tetragonal La2Cu2S5 (P4_2/m) was studied in PET-OMat-S (machine-learned potential), where its unit cell volume (Z = 2) equals 399.9 Å³.

tetragonal MgLi2SiTe4 (I-42m) was studied in DFT (LDA), where its unit cell volume (Z = 2) equals 458.3 Å³.

InAs was studied in DFT-r2SCAN, where its unit cell volume (Z = 4) equals 227.9 Å³.

Within DFT-PBEsol, wurtzite GaAs is found to have a volume of the conventional unit cell of 90.66 Å³, a number of atoms in the cell of 4 and a volume per atom of 22.66 Å³.

Within DFT-r2SCAN, Y5PS5 (C2/m) is found to have a unit cell volume of 513.3 Å³ and a number of formula units Z of 2.

Within r²SCAN+U, rhombohedral YZn2FeTi2(PO4)6 (R3) is found to have a unit cell volume (hexagonal axes, 108 atoms) of 1347 Å³.

rock-salt ZnS was studied in AM05, where its unit-cell volume (Z = 4) equals 126.7 Å³.

Within DFT-r2SCAN, Ba6PtAu5 (Cmmm) is found to have a conventional cell volume of 743.3 Å³ and a number of formula units Z of 2.

Within DFT (LDA), monoclinic Sr2CaPbTe4 (P2/m) is found to have a unit-cell volume (Z = 1) of 266.8 Å³ and a volume per atom of 33.35 Å³.

Within PET-MAD-S 1.6 (machine-learned potential), tetragonal AlN (P4_2/mnm) is found to have a unit cell volume (Z = 4) of 86.57 Å³.

Within DFT (LDA), cubic NbRuCo4 (F-43m) (remark: doubtful) is found to have a unit cell volume of 274.9 Å³, a number of atoms in the cell of 24 and a volume per atom of 11.45 Å³.

Within r²SCAN+SOC, orthorhombic MgNbPt2 (Cmmm) is found to have a unit cell volume of 126.4 Å³ and a number of formula units Z of 2.

Within DFT-r2SCAN, orthorhombic In2GaAl2N5 (Imm2) is found to have a cell volume of 250.0 Å³ and a number of atoms in the cell of 20.

Within DFT-PBE, tetragonal LiCuH2 (P4/mmm) is found to have a unit cell volume of 29.39 Å³ and a number of formula units Z of 1.

NiGe (P63/mmc) was studied in DFT-PBEsol, where its unit cell volume equals 54.43 Å³, its number of formula units Z equals 2 and its volume per atom equals 13.61 Å³.

Within MEAM (force field), hexagonal PdCu3 (P6_3/mmc) is found to have a unit cell volume of 96.25 Å³ and a number of atoms in the cell of 8.

orthorhombic Si2CGe (Fmm2) was studied in DFT-PBEsol, where its volume of the conventional unit cell equals 261.8 Å³ and its number of formula units Z equals 4.

KHg(CN)2I (Cmcm) was studied in r²SCAN+rVV10, where its conventional cell volume (Z = 4) equals 670.0 Å³.

Within r²SCAN+D3(BJ), AlAs is found to have a unit cell volume of 181.1 Å³ and a number of atoms in the cell of 8.

LaAlO3 (Imma) was studied in DFT-HSE06, where its unit-cell volume equals 216.5 Å³ and its number of formula units Z equals 4.

Within MACE-MPA-0+D3(BJ) (machine-learned potential), Ba3ZrHf2O9 (Cmmm) is found to have a unit-cell volume (30 atoms) of 444.4 Å³ and a volume per atom of 14.81 Å³.

monoclinic Li2GeO3 (Cc) was studied in SevenNet-l3i5 (machine-learned potential), where its cell volume V equals 265.4 Å³ and its number of atoms in the cell equals 24.

KMgSb (P4/nmm) was studied in PET-OMAD-S (machine-learned potential), where its unit-cell volume (6 atoms) equals 186.4 Å³.

tetragonal MgAlNS (P4/mmm) was studied in LAK, where its unit-cell volume (Z = 1) equals 50.78 Å³.